DFT results

TlSe-type thallium indium disulfide
functional: HSE06
calculated E_gap: 1.40 eV
expt.: TlInS2 (C2/c): band gap 2.2 eV (indirect)

K5TcO4Cl2 (Amm2)
functional: r²SCAN
calculated E_gap: 1.62 eV

Sc2HfCdC (P4/mmm), lattice fixed to that of Sc2HfInC
functional: r²SCAN
calculated E_gap: 0.00 eV

Hf10Ga6N (P-31m)
functional: PBEsol
calculated E_gap: 0.00 eV